Calculated properties

## RhSb/a-HfO2 gate stack
r²SCAN with HSE06 band edges results
remark: a learned potential made the glass; doubtful
p-type barrier height: 3.11 eV

## Tc3Pt/a-HfSiO4 gate stack
r²SCAN with HSE06 band edges results
remark: a learned potential made the glass; doubtful
p-type barrier height: 4.187 eV

## AlNi on amorphous Al2O3
r²SCAN with HSE06 band edges results
remark: a learned potential made the glass; doubtful
p-type barrier height: 4.55 eV

## a-Si0.7Sr0.3O1.7/GaN insulator-semiconductor interface
r²SCAN with hybrid band edges results
remark: a learned potential made the glass
valence band offset ΔE_v (positive if lower in Si0.7Sr0.3O1.7): 1.635 eV

## crystalline Mo3Cu/a-ZrO2 gate stack, interfacial oxygen 4.5 nm⁻²
r²SCAN with HSE06 band edges results
remark: a learned potential made the glass; doubtful
p-type barrier height: 3.609 eV

## crystalline Ta3TiC4/a-ZrO2 gate stack, interfacial oxygen 4.5 nm⁻²
r²SCAN with HSE06 band edges results
remark: a learned potential made the glass; doubtful
p-type barrier height: 4.13 eV

## a-Ge0.8Al0.2O1.9/GaN insulator-semiconductor interface
r²SCAN with hybrid band edges results
remark: a learned potential made the glass
valence band offset ΔE_v (positive if lower in Ge0.8Al0.2O1.9): 2.085 eV

## IrPt/a-SiO2 gate stack
r²SCAN with HSE06 band edges results
remark: a learned potential made the glass; doubtful
p-type barrier height: 4.203 eV

## Cd3Co/a-HfO2 gate stack
r²SCAN with HSE06 band edges results
remark: a learned potential made the glass; doubtful
p-type barrier height: 3.965 eV

## a-Ta0.9Sr0.1O2.35/4H-SiC insulator-semiconductor interface
r²SCAN with hybrid band edges results
remark: a learned potential made the glass
valence band offset ΔE_v (positive if lower in Ta0.9Sr0.1O2.35): 2.347 eV

## Mo3Al/a-ZrO2 gate stack
r²SCAN with HSE06 band edges results
remark: a learned potential made the glass; doubtful
p-type barrier height: 3.97 eV

## largely disordered Sr3V/a-HfO2 gate stack, interfacial oxygen 2 nm⁻²
r²SCAN with HSE06 band edges results
remark: a learned potential made the glass; doubtful
p-type barrier height: 4.611 eV